Calculated properties

formula	symmetry	functional	cell volume per atom [Å^3/atom]
Rb3LuF6	P21/c	DFT (r2SCAN)	20.4
Nb2MoRu	P4/mmm	PET-MAD-S 1.6 (machine-learned potential)	16.3